Calculated properties

r²SCAN gives Cs3 Fe1 O4 (I4/mmm) a conventional cell volume (Z = 2) of 365.8 Å³ and a volume per atom of 22.86 Å³.
PET-OMAD-S+D3(BJ) (machine-learned potential) gives S1 Sb4 Se3 Te4 (P1) a unit-cell volume of 314.0 Å³, a number of atoms in the cell of 12 and a volume per atom of 26.16 Å³.
r²SCAN gives Cs1 N35 Si14 Ta14 (P-3) a unit cell volume (Z = 1) of 833.9 Å³ and a volume per atom of 13.03 Å³.
r2SCAN-L gives ordered Sr0.5Ca0.5S (R-3m) a conventional cell volume (hexagonal axes) of 299.4 Å³ and a number of atoms in the cell of 12.
PBEsol predicts that Co1 Hf1 In1 Ir1 (Imm2) has a cell volume (8 atoms) of 126.9 Å³ and a volume per atom of 15.87 Å³.
r2SCAN+rVV10 gives F1 Tl1 (Cmcm) a unit cell volume (8 atoms) of 174.0 Å³.
r²SCAN predicts that N4 Zr3 (Cmmm) has a cell volume V of 189.0 Å³, a number of formula units Z of 2 and a volume per atom of 13.50 Å³.
PBE gives Al2 In2 N1 Sb3 (Cmm2) a volume of the conventional unit cell of 424.6 Å³ and a number of formula units Z of 2.